DFT results

Within r2SCAN meta-GGA, SnGeSc4Te8 (C222) is found to have a volume of the unit cell (28 atoms) of 845.4 Å³. CaPt3P (I4mm) was studied in MACE-MPA-0 (machine-learned potential), where its volume of the unit cell (10 atoms) equals 178.3 Å³ and its volume per atom equals 17.83 Å³. TaNbAsBi (Pc) was studied in HSE06 hybrid DFT, where its volume of the unit cell equals 159.2 Å³ and its number of atoms in the cell equals 8. Within PET-OMAD-S (machine-learned potential), ordered Mg0.25Cd0.75O (P-43m) is found to have a volume of the unit cell (8 atoms) of 120.0 Å³. W2Al3 (Fmmm) was studied in PET-OMAD-S (machine-learned potential), where its volume of the unit cell (20 atoms) equals 304.5 Å³ and its volume per atom equals 15.23 Å³. Within r2SCAN meta-GGA, Hg2Cd2SSe2Te (Amm2) is found to have a volume of the unit cell of 477.9 Å³, a number of formula units Z of 2 and a volume per atom of 29.87 Å³. Within r2SCAN meta-GGA, CaZnS2 (P63mc) is found to have a volume of the unit cell (Z = 2) of 176.2 Å³. Ni2ThB2C (Fmmm) was studied in r2SCAN meta-GGA, where its volume of the unit cell equals 274.9 Å³ and its number of formula units Z equals 4. CdNa2SiSe4 (I-42m) was studied in r2SCAN meta-GGA, where its volume of the unit cell equals 383.8 Å³ and its number of atoms in the cell equals 16. Within MACE-MPA-0+D3(BJ) (machine-learned potential), the sodium thallium oxide NaTlO2 (R-3m) is found to have a volume of the unit cell (hexagonal axes, Z = 3) of 162.9 Å³. Within r2SCAN meta-GGA, intermetallic ZrFeRhGa (F-43m) is found to have a volume of the unit cell (16 atoms) of 232.8 Å³ and a volume per atom of 14.55 Å³. the calcium titanium oxide CaTiO3 (P4mm) was studied in GGA-PBEsol, where its volume of the unit cell (Z = 1) equals 58.01 Å³ and its volume per atom equals 11.60 Å³. Within HISS, the lithium cadmium gallium oxide LiCd2GaO4 (I-42m) is found to have a volume of the unit cell (Z = 2) of 214.2 Å³ and a volume per atom of 13.39 Å³. Within r2SCAN meta-GGA, intermetallic Sr3Bi2 (R-3c) is found to have a volume of the unit cell (hexagonal axes) of 1391 Å³ and a number of atoms in the cell of 30. Sn2C3Si3 (Cmm2) was studied in r2SCAN meta-GGA, where its volume of the unit cell (16 atoms) equals 254.3 Å³. intermetallic Pd2Cu7Sn3 (Imm2) was studied in MACE-MPA-0 (machine-learned potential), where its volume of the unit cell (Z = 2) equals 355.6 Å³ and its volume per atom equals 14.82 Å³. intermetallic SrLa2Bi9 (P4/mmm) was studied in r2SCAN+rVV10, where its volume of the unit cell (12 atoms) equals 373.1 Å³. the nickel iron sulfide NiFeS4 (P2_1/c) was studied in r2SCAN meta-GGA, where its volume of the unit cell (Z = 2) equals 170.2 Å³. Within GGA-PBEsol, the gallium aluminum phosphide GaAl3P4 (P3m1) is found to have a volume of the unit cell of 163.1 Å³ and a number of formula units Z of 1. Within GGA-PBE, intermetallic AuAgZn2 (Fm-3m) is found to have a volume of the unit cell of 257.6 Å³ and a number of atoms in the cell of 16. Ti3Si3N8 (Pm) was studied in GGA-PBEsol, where its volume of the unit cell (14 atoms) equals 165.4 Å³ and its volume per atom equals 11.81 Å³. Within revPBE, GaScP2O8 (P-4) is found to have a volume of the unit cell (Z = 1) of 218.8 Å³. intermetallic Ni7Cu4Zn (P-1) was studied in r2SCAN meta-GGA, where its volume of the unit cell (12 atoms) equals 131.3 Å³. intermetallic PtPdMg2 (C2/m) was studied in GGA-PBE, where its volume of the unit cell equals 132.9 Å³ and its number of atoms in the cell equals 8. Within r2SCAN meta-GGA, LiRb2TeBr (P4/nmm) is found to have a volume of the unit cell of 367.3 Å³ and a number of formula units Z of 2. Within GGA-PBEsol, BaCa2P2 (Cmc21) is found to have a volume of the unit cell of 568.2 Å³, a number of formula units Z of 4 and a volume per atom of 28.41 Å³. Within EAM (force field), Co5NiCu (I4mm) is found to have a volume of the unit cell of 156.9 Å³ and a number of formula units Z of 2. BaHg2BiSb (P21/m) was studied in r2SCAN meta-GGA, where its volume of the unit cell equals 323.6 Å³, its number of atoms in the cell equals 10 and its volume per atom equals 32.36 Å³. Within HSE12s, CdSb2 (I4122) is found to have a volume of the unit cell of 384.2 Å³ and a number of atoms in the cell of 12. Within r2SCAN meta-GGA, Ga2GeSe (I-42d) is found to have a volume of the unit cell (16 atoms) of 380.1 Å³ and a volume per atom of 23.75 Å³. WPd5Cu4 (P4/mmm) was studied in PET-OMAD-S (machine-learned potential), where its volume of the unit cell (10 atoms) equals 133.8 Å³ and its volume per atom equals 13.38 Å³. Within r2SCAN+rVV10, the zirconium copper silicide ZrCu3Si2 (C2/m) is found to have a volume of the unit cell of 332.9 Å³ and a number of formula units Z of 4.